Computed values

With DFT (r2SCAN), we obtain for Ru2Ga2Al [No. 139] a crystallographic density D_x of 8.94 g/cm³, a cohesive energy per atom of 4.87 eV per atom and a density of states at the Fermi level of 0.342 per eV per atom.